| Crystal | Symmetry | System | Method | Remark | Energy of formation [eV] |
|---|---|---|---|---|---|
| trigonal Hf₃PtSe₈ | No. 164 | neutral interstitial Hf, supercell size: 36 atoms, reference: pure elements | rev-vdW-DF2 | doubtful: it includes the strain energy of another functional's geometry | -0.51 |